Computed values

compound	space group	case	functional	remark	CBM effective mass [m_0]	measured
As3 Ba1 F15	P2₁2₁2₁	-	r2SCAN	-	3.40	-
Cd1 Cu1 Na1 S2	P3m1	at 4.5 GPa	HSE06	-	0.22	-
Br	Cmce	-	r2SCAN+rVV10	-	2.30	-
C₈H₆N₂O₂Se₄	P1̄	-	mTASK	doubtful	0.88	-
monoclinic Ga₂Se₃	-	[100], [010] shear strain component = +1.8%	r2SCAN	-	0.18	-
O2 Si1	Pnma	-	revTPSS	-	0.47	O2 Si1 (amorphous): electron mass 0.5 m_e (film, tunnelling effective mass, thermally grown thin oxide, Fowler-Nordheim tunnelling)
C12H5Cl2N5O7	P-1	-	r2SCAN+rVV10	-	8.50	-
Sc2 Se3	R3̄	-	r2SCAN	-	1.30	-